Simulation summary

[r²SCAN] CaCuP (P6₃/mmc): min. optical phonon freq. at Γ (imag. as negative) = 107.9 cm⁻¹, average linear thermal expansion coefficient at room temperature = 12.85 ppm/°C, Grüneisen parameter at room temperature = 1.426, isobaric heat capacity C_p at room temperature = 70.20 J/(mol K), absolute entropy at 298.15 K = 87.87 J/(mol K)
[r²SCAN] ScTaNb₂C₄ (P2/m): energy above the convex hull = 5 meV/atom, cohesive energy = 7.67 eV per atom, DOS(E_F) = 0.29 per eV per atom, unrenormalised electronic heat capacity coefficient = 5.36 mJ/(mol K²), ρ = 8.37 g/cm^3, energy of formation including the spin-orbit interaction = -0.754 eV per atom
[r²SCAN] Mg₃Au₄Al₇ (C2/m): energy above the convex hull = 77 meV/atom, cohesive energy = 3.51 eV per atom, DOS(E_F) = 0.27 per eV per atom, unrenormalised electronic heat capacity coefficient = 8.8 mJ/(mol K²), ρ = 6.98 g/cm^3, energy of formation including the spin-orbit interaction = -0.393 eV per atom
[PBEsol+DMFT] RuPdP (F-43m): γ = 3.210 mJ/(mol K²)
[r²SCAN] a-B₂₆Co₄₀Fe₂₉Ta₅ (remark: a learned potential made the glass): vibrational entropy at room temperature = 2.90 k_B per atom, ZPE = 51.5 meV/atom
[r²SCAN] Sr₂PdZn₄Ga₃ (P-4m2): energy above the convex hull = 44 meV/atom, cohesive energy = 2.65 eV per atom, DOS(E_F) = 0.36 per eV per atom, unrenormalised electronic heat capacity coefficient = 8.5 mJ/(mol K²), ρ = 6.24 g/cm^3
[PET-OMat, harmonic, on a structure that the potential relaxed and DFT didn't] La₃B₂ (P4/mbm): first phononic band gap edge ratio from a machine-learned interatomic potential (upper/lower, 1 when there is no gap) = 1.59, zero-point energy from a machine-learned potential = 51.6 meV/atom, harmonic lattice entropy at 298 K from ML force field phonons = 172.5 J/(mol K)
[r²SCAN] MgF₂ (Pa-3): vib. entropy (50 K) = 1.5 J/(mol K), vib. entropy (100 K) = 9.6 J/(mol K), vib. entropy (200 K) = 33.9 J/(mol K), vib. entropy (298 K) = 55.8 J/(mol K), vib. entropy (600 K) = 102.3 J/(mol K), vib. entropy (1000 K) = 139.2 J/(mol K); vs measured: MgF2 (rutile, P42/mnm): standard entropy 57.2 J/(mol K) (298 K)